- In3Ru/a-HfO2 interface: r2SCAN with HSE06 band edges (remark: a learned potential made the glass; doubtful) p-type Schottky barrier 3.939 eV
- crystalline TaTiC2/a-Al2O3 interface, with 2 O/nm² at the interface: r2SCAN with HSE06 band edges (remark: a learned potential made the glass; doubtful) p-type Schottky barrier 2.692 eV
- a-Ca0.7Ti0.3O1.3/GaN stack: r2SCAN with hybrid band edges (remark: a learned potential made the glass) hole injection barrier 0.998 eV
- a-B0.5Hf0.5O1.07N0.46/GaN stack: r2SCAN with hybrid band edges (remark: a learned potential made the glass) hole injection barrier 0.238 eV
- Ti3Bi on amorphous ZrO2: r2SCAN with HSE06 band edges (remark: a learned potential made the glass; doubtful) p-type Schottky barrier 4.169 eV
- crystalline Ta3WN4/a-Al2O3 interface, with 4.5 O/nm² at the interface: r2SCAN with HSE06 band edges (remark: a learned potential made the glass; doubtful) p-type Schottky barrier 2.958 eV
- crystalline Ru3Ir/a-ZrO2 interface, with 7 O/nm² at the interface: r2SCAN with HSE06 band edges (remark: a learned potential made the glass; doubtful) p-type Schottky barrier 2.411 eV
- a-Hf0.8Ho0.2O1.9/GaN stack: r2SCAN with hybrid band edges (remark: a learned potential made the glass; 4f levels left out) hole injection barrier 1.08 eV